Formula  Symmetry  Theory  Result
Cs$_{6}$Cl$_{5}$Br  Cmmm, #65  PET-OMAD-S (machine-learned potential)  unit cell volume (Z = 2) 823.3 Å³
Fe$_{10}$OF$_{19}$  Amm2, #38  r2SCAN+U  unit cell volume (Z = 2) 724.2 Å³; volume per atom 12.07 Å³
Ni$_{4}$BaSb$_{2}$  R$\bar{3}$m, #166  DFT (r2SCAN)  unit cell volume (hexagonal axes) 397.7 Å³; number of atoms in the cell 21
CaS  F-43m  DFT-PBE  unit cell volume (8 atoms) 249.8 Å³
BaIr2P4  I4/mmm  DFT (r2SCAN)  unit cell volume (Z = 2) 265.6 Å³
orthorhombic lead bromide  -  DFT (r2SCAN)  unit cell volume (12 atoms) 378.7 Å³
Hf$_{4}$ZnSe$_{8}$  F$\bar{4}$3m, #216  r2SCAN+rVV10  unit cell volume (52 atoms) 1242 Å³; volume per atom 23.89 Å³
lead(II) oxide  Fm$\bar{3}$m, #225  DFT (LDA)  unit cell volume 134.2 Å³; number of atoms in the cell 8
SnInSiN$_{3}$  Pca2$_{1}$, #29  r2SCAN+rVV10  unit cell volume (Z = 4) 352.8 Å³
K3SbS4  Cmc21  DFT (r2SCAN)  unit cell volume 942.4 Å³; number of formula units Z 4; volume per atom 29.45 Å³
ZnCr$_{4}$  I4/m, #87  hybrid DFT (HSE06)  unit cell volume 116.5 Å³; number of atoms in the cell 10
SnAg$_{2}$Cl$_{6}$  R$\bar{3}$, #148  rev-vdW-DF2  unit cell volume (hexagonal axes, 27 atoms) 652.8 Å³; volume per atom 24.18 Å³
Ca$_{4}$GeN$_{4}$  P$\bar{1}$, #2  DFT (r2SCAN)  unit cell volume 273.6 Å³; number of atoms in the cell 18
CdCa$_{2}$O$_{3}$  Immm, #71  DFT-PBEsol  unit cell volume 160.4 Å³; number of atoms in the cell 12
NiVTa$_{2}$  P4/mmm, #123  hybrid DFT (HSE06)  unit cell volume 59.40 Å³; number of atoms in the cell 4; volume per atom 14.85 Å³
Ta$_{2}$La$_{2}$O$_{9}$  C2/m, #12  DFT-PBEsol  unit cell volume 381.2 Å³; number of atoms in the cell 26; volume per atom 14.66 Å³
GaRu$_{8}$V$_{4}$Si$_{3}$  Pmmm, #47  DFT-PBEsol  unit cell volume (Z = 1) 205.3 Å³; volume per atom 12.83 Å³
Co$_{3}$La$_{2}$O$_{9}$  P$\bar{3}$m1, #164  DFT (r2SCAN)  unit cell volume 159.6 Å³; number of formula units Z 1
Zr$_{6}$Ba$_{2}$BCl$_{17}$  I4/m, #87  DFT-PBEsol  unit cell volume 1304 Å³; number of formula units Z 2
Na$_{2}$BaS$_{2}$  P$\bar{3}$m1, #164  DFT (LDA)  unit cell volume 128.0 Å³; number of atoms in the cell 5
Ga$_{6}$AsSb$_{5}$  C222, #21  PET-MAD-S 1.6 (machine-learned potential)  unit cell volume (24 atoms) 667.8 Å³; volume per atom 27.83 Å³
In$_{2}$Ti$_{2}$N  R$\bar{3}$m, #166  TM  unit cell volume (hexagonal axes) 242.6 Å³; number of formula units Z 3; volume per atom 16.17 Å³
SnGe$_{2}$  Imm2, #44  DFT-PBEsol  unit cell volume 319.1 Å³; number of formula units Z 4; volume per atom 26.59 Å³
MoSnSe$_{4}$  P2$_{1}$/m, #11  DFT (LDA)  unit cell volume 265.3 Å³; number of formula units Z 2
arsenic dioxide  C2/c, #15  r2SCAN+rVV10  unit cell volume (24 atoms) 247.4 Å³; volume per atom 10.31 Å³
Hf2Cr3CN4  R-3m  SevenNet-l3i5 (machine-learned potential)  unit cell volume (hexagonal axes) 305.3 Å³; number of formula units Z 3; volume per atom 10.18 Å³
NbTaC$_{2}$  P$\bar{6}$, #174  DFT-PBE  unit cell volume 146.4 Å³; number of atoms in the cell 12
TiLaSiGe$_{2}$  I$\bar{4}$m2, #119  DFT (r2SCAN)  unit cell volume (10 atoms) 200.7 Å³
TiGaSbO$_{6}$  P4$_{2}$nm, #102  r2SCANh  unit cell volume (18 atoms) 189.7 Å³
SnGeSi  P$\bar{1}$, #2  DFT (r2SCAN)  unit cell volume (Z = 2) 152.7 Å³
Hf$_{4}$CaN$_{6}$  Cmcm, #63  DFT (r2SCAN)  unit cell volume 556.6 Å³; number of atoms in the cell 44; volume per atom 12.65 Å³
Ti$_{2}$CaO$_{5}$  C2/m, #12  DFT (r2SCAN)  unit cell volume 362.6 Å³; number of formula units Z 4